First-principles data

According to r2SCAN, NbCr (Pm-3m) has a B0 of 179 GPa.